Simulation summary

BaSr2AsN (space group P4/mmm), holes by r²SCAN + spin-orbit coupling (remark: The undoped crystal's own electrons and holes change the coefficient by 10 μV/K or more up to 10¹⁹ per cm³ at 300 K, up to 10²⁰ at 600 K and up to 10²⁰ at 900 K, and the second set's often at heavier doping and lower temperature too. Those values, of which some even have their sign reversed, hang on the gap, and on giving electrons and holes the same relaxation time. r2SCAN usually makes a gap too narrow. HSE06 gives these bands a gap of 0.50 eV) → Seebeck coefficient S at T = 600 K and doping concentration 1e+18 cm⁻³ -45 μV/K, Seebeck coefficient S at T = 600 K and doping concentration 1e+19 cm⁻³ 39 μV/K, Seebeck coefficient S at T = 600 K and doping concentration 1e+20 cm⁻³ 180 μV/K, Seebeck coefficient S at T = 600 K and doping concentration 1e+21 cm⁻³ 87 μV/K
hexagonal Yb-Ga compound YbGa2 (space group P6/mmm, hexagonal) by r²SCAN → abs. cross section per particle volume (small sphere in water, 400–700 nm) 19 μm²/μm³, abs. cross section per particle volume (small sphere in water, 700–1350 nm) 7.2 μm²/μm³
orthorhombic barium aluminum antimonide Ba3AlSb3 (space group Cmce, orthorhombic), hole carriers by HSE06 + spin-orbit coupling → peak thermoelectric power factor per relaxation time at 300 K 7.8 ×10¹⁰ W/(m K² s), peak thermoelectric power factor per relaxation time at 600 K 19 ×10¹⁰ W/(m K² s), peak thermoelectric power factor per relaxation time at 900 K 24 ×10¹⁰ W/(m K² s)
monoclinic Cs-Rb-Cd-Pb compound CsRbCdPb (space group P21/m, monoclinic) by r²SCAN shifted to the HSE06 gap → calculated onset–gap separation (E_onset − E_gap) 0.25 eV, E_onset (direct absorption, α = 10/μm) 1.49 eV, direct optical absorption coefficient α at λ = 589 nm 66 per μm, ideal solar cell efficiency η (thickness L = 0.5 μm, direct absorption) 14.2 %